[HSE06] MgAl4SiP6 [P-421m]: computed direct band gap = 2.21 eV
[HSE06] rhombohedral AgCl3Mg [R-3, No. 148], biaxial ε∥ = +3%, (0001) plane: computed lowest direct band-gap energy E_dir = 4.723 eV
[r²SCAN+rVV10 with HSE06 band edges] cubic Al4As3Sb [P-43m, No. 215], C at the Sb position (CSb), defect formation energy minimized over growth conditions: defect formation energy at mid-gap = 0.99 eV
[HSE06+SOC] Ag2HgSiTe4 [I-42m]: σa/τ (undoped, 300 K) = 7.3e-05 ×10¹⁸ per Ω m s, σa/τ (undoped, 600 K) = 0.024 ×10¹⁸ per Ω m s, σa/τ (undoped, 900 K) = 0.24 ×10¹⁸ per Ω m s, c-axis electrical conductivity per relaxation time σ/τ of the undoped material at room temperature = 6.1e-05 ×10¹⁸ per Ω m s, c-axis electrical conductivity per relaxation time σ/τ of the undoped material at 600 K = 0.019 ×10¹⁸ per Ω m s, c-axis electrical conductivity per relaxation time σ/τ of the undoped material at 900 K = 0.17 ×10¹⁸ per Ω m s
[r2SCAN] trigonal C2Cr3Ga2Nb [P3m1, No. 156]: E_f = -0.2 eV per atom
[r2SCAN] orthorhombic Au4Pd3Sc [Immm, No. 71]: 3d-projected local density of states at the Fermi level per eV per scandium atom = 0.50, 4d-projected local density of states at the Fermi level per eV per palladium atom = 0.24, 5d-projected local density of states at the Fermi level per eV per gold atom = 0.12
[HSE06] tetragonal O2YZr [P4/mmm, No. 123]: near-Fermi-level density of states (DOS, window half-width ≈ 0.2 eV) = 0.389 states/eV per atom, mean Fermi speed = 6.419 10⁵ m/s
[r²SCAN+SOC] cubic BaH6IrNa [F-43m, No. 216], electrons in the conduction band: Seebeck coefficient S at room temperature and doping concentration 1e+18 cm⁻³ = -538 μV/K, Seebeck coefficient S at room temperature and doping concentration 1e+19 cm⁻³ = -341 μV/K, Seebeck coefficient S at room temperature and doping concentration 1e+20 cm⁻³ = -157 μV/K, Seebeck coefficient S at room temperature and doping concentration 1e+21 cm⁻³ = -43 μV/K
[r²SCAN+U] triclinic Fe2O24P6TeV3 [P1, No. 1]: average QTAIM atomic volume of Fe = 11.2 Å3, average QTAIM atomic volume of V = 7.5 Å3, average QTAIM atomic volume of P = 2.8 Å3, average QTAIM atomic volume of O = 15.1 Å3, average QTAIM atomic volume of Te = 14.6 Å3
[HSE06] zinc-blende SeZn [F-43m, No. 216], Se-site vacancy neighboring Cl at the Se position (VSe–ClSe) (remark: the host may rearrange around Cl_Se–v_Se(+1)): binding energy of the complex (energy cost of separating the pair) for EF = Ev + Eg/2 = -0.12 eV
[r2SCAN] VMo7 [P4/mmm]: near-Fermi-level density of states (DOS, window half-width ≈ 0.4 eV) = 0.522 states/eV per atom
[r2SCAN] Sm9Ga4 [I4/m]: 5d-projected local density of states at the Fermi level per eV per samarium atom = 0.84, 4s-projected local density of states at the Fermi level per eV per gallium atom = 0.019, 4p-projected local density of states at the Fermi level per eV per gallium atom = 0.30